Simulation summary

Calculations on the Oᵢ defect in 3R-LaCuO₂ (optimal growth conditions for forming the defect) with r2SCAN with HSE06 band edges (remark: further charges may be stable) yield a defect formation energy ΔH_D,q (q = 0, E_F = E_V) of 0.73 eV, a defect formation energy ΔH_D,q (q = -1, E_F = E_V) of 2.78 eV and a defect formation energy ΔH_D,q (q = -2, E_F = E_V) of 5.35 eV.

With r²SCAN, we obtain for Ti₄MnGaAl₂ (Pmmm, No. 47) a density of 4.80 g/cc, an energy above the convex hull of competing phases of 53 meV per atom, a cohesive energy of 4.38 eV/atom and a density of states at the Fermi energy of 0.62 per eV per atom.